Compound  Symmetry  Functional  Result  measured
B1 F4 Li1  Cmcm, #63  r2SCAN, of the electrons alone  refractive index 1.348; birefringence δ 0.005  -
potassium neptunium fluoride (K$_{2}$NpF$_{8}$)  I4/mmm, #139  r²SCAN  ρ 3.65 g/cm³; atomisation energy per atom 4.40 eV per atom  -
Ni21Ru2B6  Fm-3m  GGA-PBEsol  ΔH$_{f}$ -0.19 eV per atom  -
Lu2IrHg  P4/mmm  r²SCAN  ΔH$_{f}$ -0.79 eV per atom  -
Ag1 P2 S6 V1  P2/c, #13  r²SCAN  max. atomic moment 1.65 μ_B; saturation magnetic polarisation J$_{s}$ 0.00 T  -
As4 Si3  P$\bar{4}$3m, #215  r²SCAN  ρ 4.22 g/cm³; atomisation energy per atom 3.69 eV per atom  -
yttrium indium oxide (Y$_{3}$InO$_{6}$)  Ia$\bar{3}$, #206  r2SCAN, averaged at 300 K  avg. m$_{h}$* 9.00 m_0  -
palladium niobium sulfide (PdNb$_{2}$S$_{5}$)  C2/m, #12  GGA-PBE  ΔH$_{f}$ -0.91 eV per atom  -
C2 Hf1 N1 Zr2  P3m1, #156  GGA-PBEsol  D(E) averaged from about 0.2 eV below to about 0.2 eV above E$_{F}$ 0.173 states/eV per atom; Voigt–Reuss–Hill shear modulus 187.9 GPa; E$_{Hill}$ 450.6 GPa; single-crystal elastic constant C11 497.2 GPa; single-crystal elastic constant C12 123.6 GPa; single-crystal elastic constant C13 131.5 GPa  -
tin iodide (SnI$_{2}$)  I4$_{1}$/amd, #141  r2SCAN+rVV10  ΔH$_{f}$ -0.48 eV per atom  SnI2 (C2/m): formation enthalpy -143.5 kJ/mol (298 K)
rubidium manganese chloride (Rb$_{2}$MnCl$_{4}$)  I4/mmm, #139  r2SCAN+U+rVV10  ΔH$_{f}$ -2.03 eV per atom  -
K4CdAs2  R-3m  PBE0@PBE  calculated min. direct gap 1.945 eV  -